Computed values

BN (P-6m2), +1% uniaxial strain along [1-100] by HSE06+BSE => binding energy of the lowest direct exciton 0.652 eV, energy of the lowest bright exciton 5.088 eV, refractive index at 589 nm with excitons 2.188; vs expt.: unstrained BN (cubic, F-43m): refractive index = 2.12; unstrained BN (hBN, P63/mmc): exciton binding energy = 149 meV (single crystal, optical absorption and cathodoluminescence)